Calculated properties

hexagonal TaB2(0001)/hexagonal Pd2Si(0001) junction, coincidence cell 2 / r2SCAN+rVV10 / work of separation 4.23 J/m² / shortest distance across 2.58 Å / contact potential 0.386 eV
triclinic Mn5Li2O10 (P-1, no. 2) / HSE06 hybrid DFT / sizes of the largest moments within atomic spheres (Mn) 4.09 μB
amorphous Si71Sc20La9 oxide / HSE06 hybrid DFT (remark: a learned potential made the glass) / theoretical gap with tail states 5.834 eV
Ge (germanium), ruthenium substitutional / r2SCAN with HSE06 band edges (remark: further charges may be stable) / unpaired electrons (charge 0) 0.00 / unpaired electrons (charge -1) 1